DFT results

Crystal, Space group, Case, Method, Remark, Result, measured
CuMg3Sn2S8, Imm2, -, DFT (r2SCAN), -, bulk-to-shear modulus ratio 3.07; longitudinal sound velocity 5.27 km s⁻¹; S-wave velocity VS 2.51 km s⁻¹; average acoustic velocity 2.82 km s⁻¹; Debye temperature 306 K; minimum lattice thermal conductivity κ_min 0.76 W m-1 K-1, -
CaZn2Ti2O7, Imm2, -, DFT (r2SCAN), -, strongest IR peak position 354 cm-1; integrated intensity of the strongest infrared absorption band 3292 km/mol; ΣI_IR 13426 km/mol; highest longitudinal-optic (LO) polar mode frequency 833 cm-1, -
Na2MnIr2S6, C2/m, -, r2SCAN shifted to the HSE06 gap, -, static index of refraction (electronic only) 3.28; high-frequency relative permittivity 10.7; refractive index at 589 nm 3.47; optical birefringence (λ → ∞) 0.892; birefringence Δn at 589 nm 1.236; threshold energy for direct absorption of 1 per micrometer 1.05 eV, -
K₄ScNp₃O₁₂, Im3̄m, -, r2SCAN shifted to the HSE06 gap, -, absorption coefficient at 589 nm from direct transitions 0.00 per μm; photovoltaic efficiency limit of a 0.5 μm film from direct optical transitions 7.2 %, -
ScW₂C₃, P6₃/mmc, -, DFT-PBEsol, -, incompressibility 309 GPa, -
Heusler LiPd₂Ga, Fm3̄m, -, DFT (r2SCAN), -, net magnetization 0.0 μB per atom, -
Y₃MgCu₃, Cmcm, -, DFT (r2SCAN), -, imaginary part of the interband dielectric function at 0.5 eV 90; imaginary part of the interband dielectric function at 0.75 eV 56; imaginary part of the interband dielectric function at 1 eV 40; imaginary part of the interband dielectric function at 1.25 eV 30; imaginary part of the interband dielectric function at 1.5 eV 21; imaginary part of the interband dielectric function at 2 eV 11, -
ZrNbAlC, P3̄m1, -, BEEF-vdW, -, electronic density of states near the Fermi level (within about 0.2 eV) 0.347 states/eV per atom, -
monoclinic GeP, C2/m, electrons, r2SCAN + SOC, "The undoped crystal's own electrons and holes change the coefficient by 10 μV/K or more up to 10¹⁹ per cm³ at 900 K, and the second set's often at heavier doping and lower temperature too. Those values hang on the gap, and on giving electrons and holes the same relaxation time. r2SCAN usually makes a gap too narrow. HSE06 gives these bands a gap of 1.10 eV", maximum PF/τ at 300 K with a Seebeck coefficient of at least 100 μV/K in magnitude 14 ×10¹⁰ W/(m K² s), -
YZnInSe3, Cmcm, electrons, r2SCAN + SOC, -, S at carrier concentration 1e+18 cm⁻³ and T = 600 K -729 μV K⁻¹; S at carrier concentration 1e+19 cm⁻³ and T = 600 K -531 μV K⁻¹; S at carrier concentration 1e+20 cm⁻³ and T = 600 K -334 μV K⁻¹; S at carrier concentration 1e+21 cm⁻³ and T = 600 K -148 μV K⁻¹, -
Sb₆S₄Te₅, C2/m, "2D form, thickness of 2 layers", r2SCAN+D3(BJ), -, cleaving energy 0.3 J/m2, -
Tl₂PbNpI₈, P2/m, -, r2SCAN+U, -, net magnetization 0.0 μB per atom, -
CuV₂(PO₄)₃, C2, -, r2SCAN+U, -, Bader partial charge averaged over Cu sites 1.16 e; Bader partial charge averaged over V sites 2.27 e; Bader partial charge averaged over P sites 3.90 e; Bader partial charge averaged over O sites -1.45 e, -
Ta2NbB2, Cmmm, (131) surface, DFT (r2SCAN), -, surface formation energy 3.4 J/m2, -
BaInIO₆, P312, -, DFT (r2SCAN), -, principal EFG component Vzz at the O site 14.0 ×10²¹ V/m²; O-site field-gradient asymmetry parameter 0.35; magnitude of the O quadrupole coupling constant 8.64 MHz; maximum oxygen nuclear quadrupole resonance (NQR) frequency 2.53 MHz, -
chalcopyrite CdSnAs₂, -, -, r2SCAN+rVV10, -, formation energy per atom -0.2 eV/atom, formation enthalpy -0.157 eV/atom